LaY3(BO3)4 in R32
functional: r²SCAN
max. electronic part of the linear EO coefficient r: 0.90 pm/V

Ag2AlAsSe4 in I-4
functional: r2SCAN and r2SCAN+rVV10
max. electronic part of the linear EO coefficient r: 3.18 pm/V